With DFT-PBEsol, we obtain for Fe₂O₆PbSn (space group R3) a magnetic moment of 0.00 μB/formula unit. Calculations on NbCoNiAl (space group F-43m) with optB88-vdW (remark: other calculations of this phase find no net moment) yield a magnetic moment of 0.85 μB/formula unit. Calculations on stillwellite-type AsBBaO₅ with DFT-HSE06 yield a magnetic moment of 0.00 μB/formula unit. With DFT-r2SCAN, we obtain for B₃GeKNa (space group R3̄m) a magnetic moment of 0.00 μB/formula unit. Calculations on Al₂CeGe₂ (space group P3̄m1) with DFT-HSE06 (remark: other calculations of this phase find no net moment) yield a magnetic moment of 1.33 μB/formula unit. Calculations on Cu₃GeNbO₁₁Ta₂ (space group C222₁) with r2SCAN+U yield a magnetic moment of 0.00 μB/formula unit. With DFT-r2SCAN, we obtain for CuFeGdNi (space group R3m) (remark: the magnetic order is undecided) a magnetic moment of 4.54 μB/formula unit. Calculations on BeCuHgInTe₄ (space group I4̄) with DFT-HSE06 yield a magnetic moment of 0.00 μB/formula unit. Calculations on BiMnRhSe4 (space group R3m) with r2SCAN+rVV10 yield a magnetic moment of 0.00 μB/formula unit. Calculations on Ga₁₁P₂₅Sn₇Zn₇ (space group P1) with DFT-r2SCAN yield a magnetic moment of 0.00 μB/formula unit. With HSEsol, we obtain for Ag₂Cl₆Ga₂Hg₃S₂ (space group P1̄) a magnetic moment of 0.00 μB/formula unit. With DFT-PBEsol, we obtain for Fe₂Ni₃ (space group R3̄m) (remark: doubtful) a magnetic moment of 6.73 μB/formula unit.